Calculated properties

[DFT (r2SCAN)] ScIn2AlO6 (R3): unit cell volume (hexagonal axes) = 339.6 Å³, number of atoms in the cell = 30
[r2SCAN+U] CdFeMo2O8 (I-4, #82): unit cell volume = 282.5 Å³, number of atoms in the cell = 24
[DFT-PBEsol] NiAuSn4 (P21/c, #14): unit cell volume (Z = 2) = 269.9 Å³
[DFT (r2SCAN)] Co2FeGe (P4/mmm): unit cell volume = 46.64 Å³, number of formula units Z = 1, volume per atom = 11.66 Å³